{"compound": "Ru4FeGa5", "space_group": "P4/mmm", "method": "r²SCAN", "remark": "doubtful", "conventional cell volume (10 atoms) [Å³]": 133.8}
{"compound": "BiBa5SbO2", "space_group": "Cm, monoclinic", "method": "PBEsol", "cell volume [Å³]": 594.9, "number of formula units Z": 2, "volume per atom [Å³]": 33.05}
{"compound": "HgAlF5", "space_group": "Immm", "method": "r²SCAN", "volume of the conventional unit cell [Å³]": 192.2, "number of atoms in the cell": 14, "volume per atom [Å³]": 13.73}
{"compound": "TiTaPb", "space_group": "P4/nmm", "method": "r²SCAN", "cell volume [Å³]": 132.1, "number of atoms in the cell": 6, "volume per atom [Å³]": 22.01}
{"compound": "W2ScB4", "space_group": "Immm, orthorhombic", "method": "r²SCAN", "unit cell volume [Å³]": 139.7, "number of atoms in the cell": 14}
{"compound": "Li2Ba2Zn15", "space_group": "R-3m", "method": "r2SCAN+rVV10", "volume of the unit cell (hexagonal axes) [Å³]": 987.8, "number of atoms in the cell": 57}
{"compound": "ThPt3S4", "space_group": "Pm-3n, cubic", "method": "r2SCAN+rVV10", "unit cell volume [Å³]": 297.1, "number of atoms in the cell": 16}
{"compound": "Al4Rh2MoNb", "space_group": "P-4m2, tetragonal", "method": "PET-OMat-S (machine-learned potential)", "unit cell volume (Z = 1) [Å³]": 121.6, "volume per atom [Å³]": 15.20}
{"compound": "ScCs2Br5", "space_group": "P4/mmm, tetragonal", "method": "PBEsol", "conventional cell volume (Z = 1) [Å³]": 311.5}
{"compound": "BiSnAg2", "space_group": "P3m1, trigonal", "method": "r²SCAN", "conventional cell volume [Å³]": 391.7, "number of atoms in the cell": 16, "volume per atom [Å³]": 24.48}
{"compound": "WMoC2", "space_group": "P-6m2", "method": "r²SCAN", "unit cell volume [Å³]": 41.52, "number of formula units Z": 1, "volume per atom [Å³]": 10.38}
{"compound": "Sn2FeMnLa2", "space_group": "P-4m2, tetragonal", "method": "MACE-MPA-0 (machine-learned potential)", "volume of the conventional unit cell (6 atoms) [Å³]": 153.9}
{"compound": "cubic barium titanium oxide", "space_group": "Pm-3m, cubic", "method": "LDA+U", "cell volume (Z = 1) [Å³]": 62.58}
{"compound": "IrFeTiHf", "space_group": "F-43m, cubic", "method": "PBEsol", "unit-cell volume (Z = 4) [Å³]": 241.2, "volume per atom [Å³]": 15.07}
{"compound": "PrCs3N2", "space_group": "P-421m, tetragonal", "method": "r²SCAN", "unit cell volume (Z = 8) [Å³]": 2919}
{"compound": "ordered Hf0.5Zr0.5N", "space_group": "Pmmn, orthorhombic", "method": "r2SCAN+D3(BJ)", "cell volume [Å³]": 93.74, "number of atoms in the cell": 8}
{"compound": "TiHfSr2O6", "space_group": "Amm2, orthorhombic", "method": "PBE", "unit cell volume [Å³]": 266.6, "number of formula units Z": 2}
{"compound": "Cr2AlTl2Se6", "space_group": "C2/m, monoclinic", "method": "r²SCAN", "unit cell volume [Å³]": 539.2, "number of atoms in the cell": 22, "volume per atom [Å³]": 24.51}
{"compound": "ZrSn7O16", "space_group": "P2/m", "method": "HSE06", "unit cell volume (Z = 1) [Å³]": 290.9}
{"compound": "WVO5", "space_group": "Pmn21, orthorhombic", "method": "PBE", "conventional cell volume [Å³]": 185.4, "number of atoms in the cell": 14}
{"compound": "Ni2NdMgP2", "space_group": "P-3m1, trigonal", "method": "HSE06", "unit cell volume (6 atoms) [Å³]": 91.96}
{"compound": "SnSi", "space_group": "P21, monoclinic", "method": "PET-OMat-S (machine-learned potential)", "conventional cell volume [Å³]": 292.0, "number of formula units Z": 6, "volume per atom [Å³]": 24.34}
{"compound": "SnCu4MnEr", "space_group": "Pnma, orthorhombic", "method": "PBE", "unit-cell volume [Å³]": 446.6, "number of formula units Z": 4}
{"compound": "GaYSrTe4", "space_group": "Pnma, orthorhombic", "method": "r²SCAN", "unit cell volume (Z = 4) [Å³]": 1061}